First-principles data

compound; space group; functional; intrinsic London penetration depth [nm]; clean-limit coherence length [nm]
LaRhGe; No. 109; GGA-PBEsol; 141; 10